* Mn3W3B4 (Amm2, orthorhombic), (011) facet: r2SCAN meta-GGA surface energy 2.9 J/m²
* V6Ca4Ba6O25 (P-3, trigonal), (01-12) facet: r2SCAN meta-GGA surface energy 0.7 J/m²
* CaNi2O4 (Pnma), (301) surface: r2SCAN meta-GGA surface energy 1.4 J/m²
* InZn3Ca2 (Cm, monoclinic), (010) facet, slab thickness = 4.5 Å: HSE06 hybrid DFT (remark: doubtful: it includes the strain energy of another functional's geometry) surface energy 0.8 J/m²